{"formula": "Rh₃Sr₂Sb₂", "sg": "C2/m", "xc": "DFT-r2SCAN", "Fermi-level density of states g(EF) in the presence of SOC [per eV per atom]": 0.55}
{"formula": "Ru₅W₂TiB₂", "sg": "P4/mbm", "xc": "DFT-r2SCAN", "Fermi-level density of states g(EF) in the presence of SOC [per eV per atom]": 0.32, "E_coh with spin-orbit coupling [eV atom⁻¹]": 6.63}
{"formula": "AmAg₅Ra₂S₆", "sg": "C2/m", "xc": "DFT-r2SCAN", "Fermi-level density of states g(EF) in the presence of SOC [per eV per atom]": 0.17}
{"formula": "AuCo₃Zr₈", "sg": "C222", "xc": "DFT-r2SCAN", "Fermi-level density of states g(EF) in the presence of SOC [per eV per atom]": 1.14}
{"formula": "Rb6Au3O", "sg": "R-3", "xc": "DFT-r2SCAN", "Fermi-level density of states g(EF) in the presence of SOC [per eV per atom]": 0.38}
{"formula": "Ca₂C₂At", "sg": "C2/c", "xc": "DFT-r2SCAN", "Fermi-level density of states g(EF) in the presence of SOC [per eV per atom]": 0.55}
{"formula": "Al₄Au₃Y₂Si₂", "sg": "Cmmm", "xc": "DFT-r2SCAN", "Fermi-level density of states g(EF) in the presence of SOC [per eV per atom]": 0.29}
{"formula": "NbPd6Sn", "sg": "P4/mmm", "xc": "DFT-r2SCAN", "Fermi-level density of states g(EF) in the presence of SOC [per eV per atom]": 0.51}
{"formula": "Zn₄Au₇Pt", "sg": "P1̄", "xc": "DFT-r2SCAN", "Fermi-level density of states g(EF) in the presence of SOC [per eV per atom]": 0.30}
{"formula": "GaIr₅Hf₂B₂", "sg": "P4/mbm", "xc": "DFT-r2SCAN", "Fermi-level density of states g(EF) in the presence of SOC [per eV per atom]": 0.31}
{"formula": "ordered Hf₂BiSb₀.₅P₀.₅", "sg": "P3̄m1", "xc": "DFT-r2SCAN", "Fermi-level density of states g(EF) in the presence of SOC [per eV per atom]": 0.25}
{"formula": "Pt₂Pd₂Fe₃", "sg": "C2/m", "xc": "DFT-r2SCAN", "Fermi-level density of states g(EF) in the presence of SOC [per eV per atom]": 0.62}